Task: estimate the LDA result for BaLaSr8Zn2 (I4/mmm) (remark: doubtful: it includes the strain energy of another functional's geometry).
Answer: enthalpy of formation 0.05 eV/atom

Task: estimate the r2SCAN result for a (010) slab of BiPd3 (Pmma) (2 Pd termination above PdBi).
Answer: work function 4.52 eV

Q: What does r2SCAN give for Ni3Rh3V2 (Pmmm)?
A: The shear modulus is 121 GPa, the E-modulus is 310 GPa, the Poisson's ratio is 0.28, the ρ is 9.91 g/cm^3, the bulk modulus under hydrostatic loading is 235 GPa and the universal elastic anisotropy index is 0.49.

Task: estimate the r2SCAN result for CaLa6In5 (Immm).
Answer: cell volume per atom 31.9 Å^3/atom

Q: What does r2SCAN give for AuGa4La5 (P4/mmm)?
A: The C_abs/V of a small sphere in water (400–700 nm) is 18 μm²/μm³ and the C_abs/V of a small sphere in water (700–1350 nm) is 3.8 μm²/μm³.

As measured, Cu2O (cuprite, Pn-3m) has a refractive index of 2.849 (at 671 nm). As measured, Cu2O (phase not stated) has an electronic permittivity of 6.46 (at 5 K or lower).
Task: estimate the r2SCAN shifted to the HSE06 gap result for Cu2O (Cmcm).
Answer: refractive index in the long-wavelength limit 2.53, electronic contribution to the dielectric constant 6.43, index of refraction n for 589 nm light 2.77, long-wavelength Δn 0.027, birefringence value (Δn) at λ = 589 nm 0.009 and E_onset (direct absorption, α = 1/μm) 2.41 eV

Q: What does r2SCAN give for CaAuSi (Pnma)?
A: The maximum ρλ over the transport axes is 27.3 ×10⁻¹⁶ Ω m².

Task: estimate the HSE06 result for Ga4O9Sr3 (P-1).
Answer: calculated minimum direct band gap 4.70 eV and bandgap calculated with spin–orbit coupling (SOC) 4.64 eV

Q: What does r2SCAN+rVV10 give for HgRbSiTe3 (C2/m)?
A: The enthalpy of formation is -0.45 eV/atom.

Task: estimate the r2SCAN result for sodium metaphosphate (P-1).
Answer: average Bader charge of Na 0.90 e, average Bader charge of P 3.86 e and average Bader charge of O -1.59 e

Q: What does r2SCAN give for Li6Po2Se (I4/mmm)?
A: The enthalpy of formation is -1.12 eV/atom.

Task: estimate the r2SCAN result for AuGa3Ru2 (P4/mmm).
Answer: density of states at the Fermi level with spin-orbit coupling 0.26 per eV per atom